Computed values

Compound; Space group; Theory; Quasiparticle weight at valence top; Quasiparticle weight at conduction bottom
strontium titanium oxide (SrTiO3); R-3c; GW (G0W0 from r2SCAN); 0.74; 0.75